Within r²SCAN+rVV10, CuPtS2 in No. 4 is found to have a conventional cell volume (16 atoms) of 277.4 Å³.
Within r²SCAN, Li3AgZn2Ge2O8 in No. 16 is found to have a conventional cell volume of 185.6 Å³ and a number of formula units Z of 1.
Within PET-OMat-S (machine-learned potential), Cs2TiBr4Cl2 in No. 139 is found to have a conventional cell volume (18 atoms) of 653.8 Å³ and a volume per atom of 36.32 Å³.
Within r²SCAN, CaNi5B2 in Immm is found to have a conventional cell volume of 177.4 Å³, a number of atoms in the cell of 16 and a volume per atom of 11.09 Å³.
Within GGA-PBEsol, Sc6As2S in C2/m is found to have a conventional cell volume (Z = 2) of 353.8 Å³ and a volume per atom of 19.66 Å³.
Within GGA-PBEsol, CsMoF3 in No. 221 is found to have a conventional cell volume of 78.38 Å³, a number of formula units Z of 1 and a volume per atom of 15.68 Å³.
Y4AsBi2Sb in No. 65 was studied in r²SCAN, where its conventional cell volume equals 470.6 Å³ and its number of formula units Z equals 2.
stannite Cu2ZnGeS4 was studied in r²SCAN, where its conventional cell volume (Z = 2) equals 296.3 Å³.
BeZrIrAl in F-43m was studied in MACE-MPA-0 (machine-learned potential), where its conventional cell volume equals 239.1 Å³, its number of formula units Z equals 4 and its volume per atom equals 14.94 Å³.
PdZn5 in No. 38 was studied in PET-OMat-S (machine-learned potential), where its conventional cell volume equals 177.3 Å³ and its number of atoms in the cell equals 12.
Within GGA-PBEsol, PbZn2SeTe2 in No. 44 is found to have a conventional cell volume of 373.0 Å³ and a number of formula units Z of 2.
Within r²SCAN+rVV10, CsTl2BrF2 in No. 194 is found to have a conventional cell volume of 322.3 Å³ and a number of atoms in the cell of 12.
Within r²SCAN, Ruddlesden-Popper Ba4Pb3O10 is found to have a conventional cell volume of 563.7 Å³, a number of atoms in the cell of 34 and a volume per atom of 16.58 Å³.
CaGa2 in No. 166 was studied in r²SCAN, where its conventional cell volume (hexagonal axes, Z = 3) equals 220.9 Å³.
Within vdW-DF2, Mo2CSi in Imm2 is found to have a conventional cell volume (Z = 2) of 102.9 Å³.
Within r²SCAN+U, ZnFe2(SeO4)4 in No. 2 is found to have a conventional cell volume of 1084 Å³ and a number of atoms in the cell of 69.
Cd2Pb3Se2Te3 in No. 8 was studied in r²SCAN, where its conventional cell volume (Z = 2) equals 736.0 Å³ and its volume per atom equals 36.80 Å³.
Within SevenNet-0+D3(BJ) (machine-learned potential), C2H4O2SSe in Pc is found to have a conventional cell volume of 239.9 Å³ and a number of formula units Z of 2.
Pd2GaPb3 in No. 42 was studied in r²SCAN, where its conventional cell volume (Z = 4) equals 525.9 Å³ and its volume per atom equals 21.91 Å³.
Within MACE-MPA-0+D3(BJ) (machine-learned potential), Sr2SeTe in R-3m is found to have a conventional cell volume (hexagonal axes) of 396.0 Å³ and a number of formula units Z of 3.
Sc5AgS8 in No. 216 was studied in GGA-PBEsol, where its conventional cell volume (Z = 4) equals 1195 Å³.
Within rVV10, HfZrSnSe5Te in Cm is found to have a conventional cell volume (Z = 2) of 501.2 Å³.
Within HSE06+D3(BJ), La3H3I2ClBr3 in Cm is found to have a conventional cell volume (Z = 2) of 612.7 Å³.
Within r²SCAN+rVV10, PbSe in No. 63 is found to have a conventional cell volume (8 atoms) of 228.4 Å³ and a volume per atom of 28.54 Å³.
Within HSE, TiW2NbC2 in No. 6 is found to have a conventional cell volume of 76.23 Å³ and a number of formula units Z of 1.
Within HSE, Nb4Au in No. 87 is found to have a conventional cell volume of 177.8 Å³, a number of atoms in the cell of 10 and a volume per atom of 17.78 Å³.
Within GGA-PBE, Pb3Zr2Se7 in No. 139 is found to have a conventional cell volume (Z = 2) of 696.4 Å³.
α-ThSi2-type LaSi2 in I41/amd was studied in PET-OMat-S (machine-learned potential), where its conventional cell volume (Z = 4) equals 260.5 Å³.
Within GGA-PBE, Pb2TeS in R-3m is found to have a conventional cell volume (hexagonal axes) of 372.1 Å³ and a number of formula units Z of 3.
Within GGA-PBEsol, LaSn2Ge2 in No. 164 is found to have a conventional cell volume of 129.5 Å³ and a number of formula units Z of 1.
Ni5Pt6Zn in No. 65 was studied in r²SCAN, where its conventional cell volume (Z = 2) equals 319.2 Å³.
Within HISS, In3Al3P2Sb4 in No. 156 is found to have a conventional cell volume (12 atoms) of 342.0 Å³ and a volume per atom of 28.50 Å³.